DFT results

DFT-r2SCAN gives SmIr2B2 (samarium iridium boride) [Fddd] (remark: has imaginary modes) a minimum phonon frequency (negative if imaginary) of -31 1/cm and a largest phonon frequency in the Brillouin zone of 826 1/cm.

DFT-r2SCAN predicts that Al2BaN4O4Si3 [Cmc21] (remark: has imaginary modes) has a minimum phonon frequency (negative if imaginary) of -40 1/cm, a largest phonon frequency in the Brillouin zone of 1081 1/cm and a highest zone-centre LO frequency of 1081 1/cm.